Formula  Symmetry  Functional  Result
V3WO8  Immm  DFT (PBEsol)  unit cell volume 243.4 Å³; number of formula units Z 2
orthorhombic MoAlB$_{4}$  Immm, #71  hybrid DFT (HSE06)  unit cell volume 101.6 Å³; number of atoms in the cell 12; volume per atom 8.467 Å³